Computed values

rubidium radium tin arsenide Rb$_4$Ra$_2$SnAs$_4$ in Cc by r²SCAN+rVV10 → magnetic moment per atom 0.00 μ_B/atom